Simulation summary

GaPd4Ca2As3 (space group P-4m2) / DFT-r2SCAN / R at λ = 450 nm: 34 % / R at λ = 550 nm: 57 % / R at λ = 633 nm: 63 % / R at λ = 650 nm: 64 %
Rh4InTe8 (space group F-43m) / r2SCAN+rVV10 / R at λ = 450 nm: 43 % / R at λ = 550 nm: 45 % / R at λ = 633 nm: 42 % / R at λ = 650 nm: 41 %
Ga3FeLa (space group Pm-3m) / DFT-r2SCAN / R at λ = 450 nm: 46 % / R at λ = 550 nm: 48 % / R at λ = 633 nm: 52 % / R at λ = 650 nm: 53 %
Sr2AgIn2 (space group Amm2) / DFT-r2SCAN / R at λ = 450 nm: 46 % / R at λ = 550 nm: 44 % / R at λ = 633 nm: 53 % / R at λ = 650 nm: 56 %
Y2Ag2GeSi (space group P-6m2) / DFT-r2SCAN / R at λ = 450 nm: 41 % / R at λ = 550 nm: 53 % / R at λ = 633 nm: 60 % / R at λ = 650 nm: 58 %
GaPdNiSr (space group R3m) / DFT-r2SCAN / R at λ = 450 nm: 51 % / R at λ = 550 nm: 53 % / R at λ = 633 nm: 56 % / R at λ = 650 nm: 56 %
Zn3Rh4Si (space group I4/mmm) / DFT-r2SCAN / R at λ = 450 nm: 50 % / R at λ = 550 nm: 50 % / R at λ = 633 nm: 48 % / R at λ = 650 nm: 49 %
Rh4YGe6 (space group I-42m) / DFT-r2SCAN / R at λ = 450 nm: 50 % / R at λ = 550 nm: 50 % / R at λ = 633 nm: 49 % / R at λ = 650 nm: 48 %
AuRh5Sc6 (space group Cmmm) / DFT-r2SCAN / R at λ = 450 nm: 29 % / R at λ = 550 nm: 42 % / R at λ = 633 nm: 55 % / R at λ = 650 nm: 57 %
YPt2B (space group P6222) / DFT-r2SCAN / R at λ = 450 nm: 45 % / R at λ = 550 nm: 49 % / R at λ = 633 nm: 51 % / R at λ = 650 nm: 50 %
VCaB4 (space group P6/mmm) / DFT-r2SCAN / R at λ = 450 nm: 48 % / R at λ = 550 nm: 43 % / R at λ = 633 nm: 45 % / R at λ = 650 nm: 46 %
Rh3Fr2O4 (space group Fmmm) / DFT-r2SCAN / R at λ = 450 nm: 8 % / R at λ = 550 nm: 27 % / R at λ = 633 nm: 35 % / R at λ = 650 nm: 35 %
FeNiGaAl (space group F-43m) / DFT-r2SCAN / R at λ = 450 nm: 39 % / R at λ = 550 nm: 57 % / R at λ = 633 nm: 60 % / R at λ = 650 nm: 60 %
Mo7Nb (space group P4/mmm) / DFT-r2SCAN / R at λ = 450 nm: 60 % / R at λ = 550 nm: 59 % / R at λ = 633 nm: 61 % / R at λ = 650 nm: 62 %
Pd3Se (space group Immm) / DFT-r2SCAN / R at λ = 450 nm: 58 % / R at λ = 550 nm: 56 % / R at λ = 633 nm: 54 % / R at λ = 650 nm: 54 %
LaNi4Pt (space group Cmmm) / DFT-r2SCAN / R at λ = 450 nm: 57 % / R at λ = 550 nm: 59 % / R at λ = 633 nm: 62 % / R at λ = 650 nm: 62 %
Al5Pt3Ba (space group Cmcm) / DFT-r2SCAN / R at λ = 450 nm: 40 % / R at λ = 550 nm: 52 % / R at λ = 633 nm: 66 % / R at λ = 650 nm: 67 %
Cu2MgCa (space group R-3m) / DFT-r2SCAN / R at λ = 450 nm: 63 % / R at λ = 550 nm: 72 % / R at λ = 633 nm: 74 % / R at λ = 650 nm: 75 %
Sc3ZrZn2 (space group P4/mmm) / DFT-r2SCAN / R at λ = 450 nm: 47 % / R at λ = 550 nm: 49 % / R at λ = 633 nm: 49 % / R at λ = 650 nm: 49 %
GaCa2N (space group Cmcm) / DFT-r2SCAN / R at λ = 450 nm: 37 % / R at λ = 550 nm: 37 % / R at λ = 633 nm: 45 % / R at λ = 650 nm: 46 %
ordered Sr0.5Ca0.5Pt4B (space group P6/mmm) / DFT-r2SCAN / R at λ = 450 nm: 50 % / R at λ = 550 nm: 57 % / R at λ = 633 nm: 58 % / R at λ = 650 nm: 57 %
Al2InMg5 (space group I4/mcm) / DFT-r2SCAN / R at λ = 450 nm: 82 % / R at λ = 550 nm: 83 % / R at λ = 633 nm: 82 % / R at λ = 650 nm: 82 %
Ga3Zn3Hf2 (space group Pmmm) / DFT-r2SCAN / R at λ = 450 nm: 57 % / R at λ = 550 nm: 56 % / R at λ = 633 nm: 51 % / R at λ = 650 nm: 50 %
Pd8Si2Bi (space group C2/m) / DFT-r2SCAN / R at λ = 450 nm: 52 % / R at λ = 550 nm: 55 % / R at λ = 633 nm: 57 % / R at λ = 650 nm: 58 %